[r2SCAN+U] lithium manganese vanadium fluoride (LiMnVF6) [P321]: maximum longitudinal piezoelectric stress coefficient = 0.09 C m⁻², d_33,max = 2.45 pC/N, maximum shear piezoelectric coefficient = 6.4 pC/N, piezoelectric d coefficient for hydrostatic loading = 0.0 pC/N, max. clamped-film piezoelectric constant e31,f = 0.25 C m⁻²